First-principles data

Crystal & Space group & System & Theory & Remark & Result \\
\hline
scandium monoselenide (ScSe) & P6$_{3}$mc & - & PBEsol & - & resistivity times mean free path, ρλ (in the basal plane) 12.07 10⁻¹⁶ Ω m²; energy relative to the P63/mmc structure 523.0 meV/atom \\
BaSnF6 & R-3, no. 148 & - & HSE06 & - & calculated least direct gap 7.85 eV \\
S$_{6}$Sc$_{4}$Sr & Cmcm & - & r2SCAN & - & states at the Fermi level 0.40 per eV per atom \\
Ag$_{2}$AuMg$_{4}$Pd & R$\bar{3}$m & - & r2SCAN & - & shear modulus 35.2 GPa; Young's modulus 92.7 GPa; Poisson ratio 0.32; density 7.41 g/cm³; hydrostatic bulk modulus 83.9 GPa; universal anisotropy index 1.8 \\
GaSiSr & P$\bar{6}$m2 & - & r2SCAN & - & phonon energy below which half of the resistivity at 77 K lies 2.0 meV \\
La2AuGa10 & I4/mmm & - & r2SCAN & - & absorption of a small sphere in water (400 to 700 nm) 10 μm²/μm³; absorption of a small sphere in water (700 to 1350 nm) 3.6 μm²/μm³ \\
Ag$_{2}$GeS$_{3}$ & Cmc2$_{1}$ & interstitial H atom, under the most favorable growth conditions for the defect & r2SCAN with HSE06 band edges & - & formation energy with Fermi level in mid gap 1.07 eV \\
MnO$_{8}$W$_{2}$Y & P1 & - & HSE06 & - & calculated least direct gap 1.75 eV \\
CaGeSiO5 & C2/c & (100) surface, ending in O over O and CaGeSiO, from the bulk band edges & r2SCAN & - & surface ionization energy 7.29 eV \\
PtSb$_{2}$Sc$_{6}$ & P$\bar{6}$2m & - & r2SCAN & - & elastic constant (C11) 143 GPa; elastic constant (C12) 56.0 GPa; elastic constant (C13) 59.3 GPa; elastic constant (C33) 112 GPa; elastic constant (C44) 54.6 GPa \\
P$_{2}$SbY$_{3}$ & P$\bar{3}$m1 & - & r2SCAN & - & interband ε2 (0.5 eV) 4.7; interband ε2 (0.75 eV) 8.8; interband ε2 (1 eV) 7.8; interband ε2 (1.25 eV) 7.9; interband ε2 (1.5 eV) 8.9; interband ε2 (2 eV) 12 \\
Ga$_{3}$NbV$_{2}$ & Cmmm & - & r2SCAN & - & electrons per atom (filled shells, Nb 4d) 4.5; band centre from the Fermi level (filled shells, Nb 4d) -2.74 eV; electrons per atom (filled shells, V 3d) 3.9; band centre from the Fermi level (filled shells, V 3d) -2.00 eV; electrons per atom (filled shells, Ga 4s) 1.0; band centre from the Fermi level (filled shells, Ga 4s) -7.65 eV \\
amorphous Zn48Ge30Ga22 oxide & - & - & r2SCAN+rVV10 & a learned potential made the glass & harmonic heat capacity (100 K) 0.224 J/(g K); harmonic heat capacity (150 K) 0.322 J/(g K); harmonic heat capacity (200 K) 0.396 J/(g K); harmonic heat capacity (250 K) 0.453 J/(g K); harmonic heat capacity (300 K) 0.496 J/(g K); harmonic heat capacity (400 K) 0.552 J/(g K) \\
CS$_{4}$Sc$_{8}$Se$_{3}$ & R$\bar{3}$m & - & HSE06 & - & calculated band gap 0.00 eV \\
Hg$_{2}$Mg$_{2}$SSe$_{3}$ & R3m & - & HSE06 & - & volume 27.0 Å³ per atom \\
NdO$_{6}$SbSr$_{2}$ & P2$_{1}$/c & temperature: 300 K & r2SCAN & - & median free path (heat carriers) 23 nm; median speed (heat carriers) 2.9 km/s; median lifetime (heat carriers) 7.7 ps \\
Ir$_{3}$Sb$_{4}$Sr$_{2}$ & Fmmm & - & r2SCAN & - & interband ε2 (0.5 eV) 9.7; interband ε2 (0.75 eV) 12; interband ε2 (1 eV) 12; interband ε2 (1.25 eV) 18; interband ε2 (1.5 eV) 17; interband ε2 (2 eV) 19 \\
Br$_{6}$LaY & C2/m & - & r2SCAN+rVV10 & - & calculated band gap 3.82 eV \\
NiSn$_{2}$Y$_{6}$ & P$\bar{6}$2m & neutral antisite Ni on the Sn sublattice, 27 atoms per supercell & BLYP & - & density of states within about 0.4 eV of the Fermi level 1.233 states/eV per atom; largest spin moment on one atom 0.001 μB \\
P-3m1 La2O3(0001) on P4/nmm AgLaOS(001) & - & - & r2SCAN+rVV10 & - & work of separation 0.79 J/m²; shortest distance across 2.25 Å; interface dipole -0.68 eV \\
H$_{6}$LiNa$_{2}$Rh & P$\bar{3}$m1 & - & PBEsol & without LO-TO splitting & highest zone-center phonon frequency 1868 cm⁻¹ \\
IrZr$_{5}$ & C2/m & - & r2SCAN & - & unscreened plasma energy of free electrons 4.03 eV; least unscreened plasma energy over polarisations 3.37 eV; lowest plasmon 17.07 eV; plasmonic quality −ε1/ε2 at 633 nm 0.11; sunlight absorbed by an opaque piece 37 %; daylight through a 10 nm film 20 % \\
Li$_{3}$ScTe$_{6}$Y$_{2}$ & C2/m & - & r2SCAN+rVV10 & - & energy above hull 10 meV/atom; cohesive energy 4.21 eV/atom; density 5.07 g/cm³; formation energy with spin-orbit coupling -1.468 eV/atom \\
Ba$_{7}$GeN$_{6}$ & Pbcn & - & r2SCAN & - & electrons per atom (filled shells, N 2p) 4.6; band centre from the valence band top (filled shells, N 2p) -1.08 eV \\
AsGa$_{2}$In$_{2}$N$_{3}$ & Pmm2 & +3.6% biaxial strain parallel to (010) & PET-OMAD-S (machine-learned potential) & without LO-TO splitting & highest zone-center phonon frequency 534 cm⁻¹ \\
MgPd & P4/mmm & - & r2SCAN & - & quadrupole coupling size (Pd) 17.7 MHz; highest NQR line (Pd) 5.30 MHz \\
BGaRu$_{2}$ & Cmcm & - & r2SCAN & - & permittivity at 633 nm (ε1) 8.4; permittivity at 633 nm (ε2) 26 \\
Al$_{2}$GaP$_{3}$ & I$\bar{4}$m2 & uniaxial strain ∥ [001]: +2.4%, transverse dimensions constant & GFN1-xTB (tight binding) & - & energy relative to the unstrained cell 3.936 meV/atom; uniaxial stress, positive in tension 2.399 GPa \\
P$_{3}$S$_{2}$TeY$_{6}$ & C2/m & - & r2SCAN & - & bulk modulus 85 GPa \\
Al$_{3}$As$_{3}$Ga$_{4}$Sb$_{4}$ & Imm2 & - & PBEsol & - & lowest optical phonon at the zone centre (negative if imaginary) 38.87 cm⁻¹ \\
AsB$_{6}$P$_{2}$Sb$_{3}$ & P3m1 & neutral Sb vacancy (site 1 of 3), 48 atoms per supercell & HSE06 & - & calculated widest gap near the Fermi level 0.544 eV; calculated gap between filled and empty levels 0.544 eV; net spin moment of the cell 1 μB; largest spin moment on one atom 0.369 μB \\
AgCd2InS4 & Cm & at 300 K & r2SCAN+rVV10 & - & lattice thermal conductivity (a) 0.91 W/(m K); lattice thermal conductivity (b) 1.5 W/(m K); lattice thermal conductivity (c) 0.93 W/(m K) \\